{"formula": "P-3m1 tantalum hemicarbide (10-10)/Fm-3m strontium telluride (100) junction", "xc": "r²SCAN+rVV10", "minimum distance across the interface d_min [Å]": 2.74, "interface dipole Δ [eV]": 1.03}
{"formula": "Lu3NiGa2Zn3", "sg": "P-62m, hexagonal", "xc": "PBEsol+DMFT", "largest local d moment surviving at long times in the paramagnet [μB]": 0.038, "highest instantaneous on-site magnetic moment of the d electrons [μB]": 0.945, "mass enhancement m*/m": 1.038}
{"formula": "C9H3Cl2NO2S", "sg": "C2/c, monoclinic", "xc": "r²SCAN+rVV10", "average volume of carbon atoms by Bader partitioning [Å³]": 9.2, "average volume of hydrogen atoms by Bader partitioning [Å³]": 5.6, "average volume of oxygen atoms by Bader partitioning [Å³]": 14.4, "average volume of nitrogen atoms by Bader partitioning [Å³]": 15.2, "average volume of sulfur atoms by Bader partitioning [Å³]": 25.7, "average volume of chlorine atoms by Bader partitioning [Å³]": 28.8}
{"formula": "Eu2CdAs2", "sg": "Cmc21, orthorhombic", "xc": "hybrid DFT (HSE06)", "computed E_gap [eV]": 0.49}
{"formula": "simple cubic As", "xc": "hybrid DFT (HSE06)", "N(E) within ~0.2 eV of EF [states/eV per atom]": 0.349, "average Fermi velocity [10⁵ m/s]": 18.91}
{"formula": "Th7Pb", "sg": "Fm-3m", "xc": "DFT (r2SCAN)", "Th 6d orbital occupancy per atom": 2.9, "centroid of the occupied Th 6d PDOS (EF = 0) [eV]": -1.54, "Th 5f orbital occupancy per atom": 0.5, "centroid of the occupied Th 5f PDOS (EF = 0) [eV]": -0.83, "Pb 6s orbital occupancy per atom": 1.4, "centroid of the occupied Pb 6s PDOS (EF = 0) [eV]": -8.64}
{"formula": "Hf6ON2", "sg": "P-31m", "xc": "DFT (r2SCAN)", "reflectance at a wavelength of 450 nm [%]": 41, "reflectance at a wavelength of 550 nm [%]": 45, "reflectance at a wavelength of 633 nm [%]": 41, "reflectance at a wavelength of 650 nm [%]": 39}
{"formula": "GeMo31O47N", "sg": "P1", "xc": "r²SCAN+U", "D_calc [g/cm3]": 6.59, "energy relative to competing phases [meV/atom]": 36}
{"formula": "Y6PdBr10", "sg": "P-1, triclinic", "xc": "r²SCAN+SOC", "remark": "The undoped crystal's own electrons and holes change the coefficient by 10 μV/K or more up to 10¹⁹ per cm³ at 600 K and up to 10²⁰ at 900 K, and the second set's often at heavier doping and lower temperature too. Those values, of which some even have their sign reversed, hang on the gap, and on giving electrons and holes the same relaxation time. r2SCAN usually makes a gap too narrow. HSE06 gives these bands a gap of 0.72 eV", "intrinsic thermopower at 300 K [uV/K]": -276, "intrinsic thermopower at 600 K [uV/K]": -233, "intrinsic thermopower at 900 K [uV/K]": -219}
{"formula": "Ti3Ni2RhGa3", "sg": "P-62m, hexagonal", "xc": "DFT (r2SCAN)", "T_MFA [K]": 88, "asymptotic Curie temperature [K]": 88}
{"formula": "Sr23BeHf4O32", "sg": "Cm, monoclinic", "xc": "DFT (PBEsol)", "E_f [eV atom⁻¹]": -2.97}
{"formula": "KTlMoCl6", "sg": "P-31c, trigonal", "xc": "r²SCAN+U+rVV10", "E_f [eV atom⁻¹]": -1.35}